{"formula": "BaScSb", "sg": "P4/nmm", "xc": "r2SCAN+rVV10", "resistivity times mean free path along worst axis [×10⁻¹⁶ Ω m²]": 48.0, "spin polarisation of current [%]": 63}
{"formula": "In2Rh2Mg3", "sg": "R-3m", "xc": "r2SCAN", "resistivity times mean free path along worst axis [×10⁻¹⁶ Ω m²]": 20.0}
{"formula": "Sn2Sb2Te5", "sg": "P-3m1", "xc": "r2SCAN+rVV10", "resistivity times mean free path along worst axis [×10⁻¹⁶ Ω m²]": 523}
{"formula": "SnCr3S8", "sg": "R-3m", "xc": "r2SCAN", "resistivity times mean free path along worst axis [×10⁻¹⁶ Ω m²]": 46.8, "spin polarisation of current [%]": 28}
{"formula": "Pt3ZrSc2", "sg": "Cmmm", "xc": "r2SCAN", "resistivity times mean free path along worst axis [×10⁻¹⁶ Ω m²]": 9.79}
{"formula": "Zn2Au5Sr", "sg": "Immm", "xc": "r2SCAN", "resistivity times mean free path along worst axis [×10⁻¹⁶ Ω m²]": 20.6}
{"formula": "Ag3Ba2Ge", "sg": "Pmm2", "xc": "r2SCAN", "resistivity times mean free path along worst axis [×10⁻¹⁶ Ω m²]": 31.7}
{"formula": "Al4CoLa", "sg": "Pmma", "xc": "r2SCAN", "resistivity times mean free path along worst axis [×10⁻¹⁶ Ω m²]": 78.1}
{"formula": "SnAg2BaGe", "sg": "I4mm", "xc": "r2SCAN", "resistivity times mean free path along worst axis [×10⁻¹⁶ Ω m²]": 18.7}
{"formula": "Pd4LaCaSi4", "sg": "P4/mmm", "xc": "r2SCAN", "resistivity times mean free path along worst axis [×10⁻¹⁶ Ω m²]": 12.8}
{"formula": "Ni3MgCaB", "sg": "P6/mmm", "xc": "r2SCAN", "resistivity times mean free path along worst axis [×10⁻¹⁶ Ω m²]": 21.2}
{"formula": "RbAgCrTe3", "sg": "P21/m", "xc": "r2SCAN+rVV10", "resistivity times mean free path along worst axis [×10⁻¹⁶ Ω m²]": 899, "spin polarisation of current [%]": 2}
{"formula": "Cu4Rh3Ti4", "sg": "Immm", "xc": "r2SCAN", "resistivity times mean free path along worst axis [×10⁻¹⁶ Ω m²]": 62.8}
{"formula": "TiNb5Mn6", "sg": "Immm", "xc": "r2SCAN", "resistivity times mean free path along worst axis [×10⁻¹⁶ Ω m²]": 16.0}
{"formula": "Pd8YCaB2", "sg": "P6/mmm", "xc": "r2SCAN", "resistivity times mean free path along worst axis [×10⁻¹⁶ Ω m²]": 28.6}
{"formula": "Y8GeSe3S3", "sg": "R-3m", "xc": "r2SCAN", "resistivity times mean free path along worst axis [×10⁻¹⁶ Ω m²]": 48.8}
{"formula": "Ba2CaMg3Sn4", "sg": "P-4m2", "xc": "r2SCAN", "resistivity times mean free path along worst axis [×10⁻¹⁶ Ω m²]": 635}
{"formula": "Ba2Pd6GeBi", "sg": "C2/m", "xc": "r2SCAN", "resistivity times mean free path along worst axis [×10⁻¹⁶ Ω m²]": 49.9}
{"formula": "Au2AgMg3", "sg": "P-3m1", "xc": "r2SCAN", "resistivity times mean free path along worst axis [×10⁻¹⁶ Ω m²]": 11.3}
{"formula": "Al4Cu2HfSc", "sg": "Amm2", "xc": "r2SCAN", "resistivity times mean free path along worst axis [×10⁻¹⁶ Ω m²]": 23.9}
{"formula": "YHf2Fe9", "sg": "R-3m", "xc": "r2SCAN", "resistivity times mean free path along worst axis [×10⁻¹⁶ Ω m²]": 25.4, "spin polarisation of current [%]": 19}
{"formula": "Mo4TaTi", "sg": "Cmmm", "xc": "r2SCAN", "resistivity times mean free path along worst axis [×10⁻¹⁶ Ω m²]": 14.4}
{"formula": "GaZn4Ca2Si3", "sg": "P-4m2", "xc": "r2SCAN", "resistivity times mean free path along worst axis [×10⁻¹⁶ Ω m²]": 112}
{"formula": "Pt2PdLa2Ca2", "sg": "C2/m", "xc": "r2SCAN", "resistivity times mean free path along worst axis [×10⁻¹⁶ Ω m²]": 33.8}
{"formula": "Au6Pd2Ti", "sg": "C2/m", "xc": "r2SCAN", "resistivity times mean free path along worst axis [×10⁻¹⁶ Ω m²]": 18.1}
{"formula": "Hf2Ta2AlC3", "sg": "P63/mmc", "xc": "r2SCAN", "resistivity times mean free path along worst axis [×10⁻¹⁶ Ω m²]": 66.9}
{"formula": "Rh4Mg4Ca3", "sg": "Immm", "xc": "r2SCAN", "resistivity times mean free path along worst axis [×10⁻¹⁶ Ω m²]": 29.6}
{"formula": "Ti3Ta2Rh", "sg": "Cmmm", "xc": "r2SCAN", "resistivity times mean free path along worst axis [×10⁻¹⁶ Ω m²]": 17.6}
{"formula": "TlAu3Cs2", "sg": "Pmma", "xc": "r2SCAN", "resistivity times mean free path along worst axis [×10⁻¹⁶ Ω m²]": 394}
{"formula": "Mo2Ni6Ir", "sg": "Fmmm", "xc": "r2SCAN", "resistivity times mean free path along worst axis [×10⁻¹⁶ Ω m²]": 9.67}
{"formula": "Bi2In3Ba2", "sg": "C2/m", "xc": "r2SCAN+rVV10", "resistivity times mean free path along worst axis [×10⁻¹⁶ Ω m²]": 60.6}
{"formula": "Rh2Ti2La", "sg": "I4/mmm", "xc": "r2SCAN", "resistivity times mean free path along worst axis [×10⁻¹⁶ Ω m²]": 22.3}